First-principles data

Ba5Sb4 (space group Cmce, orthorhombic), Se_Sb, site 8d at 0.2 0 0, in the growth that favours it most; r2SCAN+rVV10 with HSE06 band edges; formation energy with the Fermi level at midgap 0.33 eV
YRhBi2 (space group I4/mmm, tetragonal); r2SCAN+rVV10; ΔHf -0.61 eV/atom